Nb₅N₄ [I4/mmm] | r2SCAN | net magnetization 0.00 Bohr magnetons per atom
WNi15Al4 [P4/mmm] | r2SCAN | net magnetization 0.10 Bohr magnetons per atom
LiYNiSi [F-43m], on the lattice of LiYPdSi | TASK | net magnetization 0.00 Bohr magnetons per atom
La₄SnP₂ [I4̄2d] | r2SCAN+rVV10 | net magnetization 0.04 Bohr magnetons per atom